{"compound": "LiTa3Ir4Sb4", "space_group": "I-42m", "method": "r2SCAN", "formation energy [eV per atom]": -0.65}
{"compound": "β-rubidium oxalate", "method": "r2SCAN", "centroid of the Rb-projected phonon DOS [1/cm]": 84, "centroid of the C-projected phonon DOS [1/cm]": 938, "centroid of the O-projected phonon DOS [1/cm]": 463}
{"compound": "ordered Hf0.5Zr0.5O2", "space_group": "Pc", "system": "lanthanum–gallium defect pair (La_Hf–Ga_Hf), ordered alloy", "method": "r2SCAN", "remark": "the host may rearrange around Ga_Hf–La_Hf(0)", "E_bind (isolated defects minus complex) for Ga_Hf^× + La_Hf^× → (Ga_Hf-La_Hf)^× [eV]": 1.29}
{"compound": "monoclinic Ag2HfSe5Sr2", "space_group": "C2/m", "method": "PET-MAD-S 1.6 (machine-learned potential)", "lowest zone-center optical phonon frequency (negative if imaginary) [1/cm]": 10.13}